Computed values

tau4-FeAl3Si2 (space group Pbcn)
functional: r²SCAN
volume of the conventional unit cell (24 atoms): 341.3 Å³

tetragonal BeTe (space group P4_2/mnm)
functional: GGA-PBEsol
volume of the conventional unit cell: 185.9 Å³
number of formula units Z: 4